First-principles data

1. tetragonal Au₂Zn [I4/mmm, tetragonal]: optB88-vdW unit cell volume 100.8 Å³, number of atoms in the cell 6
2. W2NbCN2 [P3m1]: r2SCAN meta-GGA unit cell volume 63.14 Å³, number of atoms in the cell 6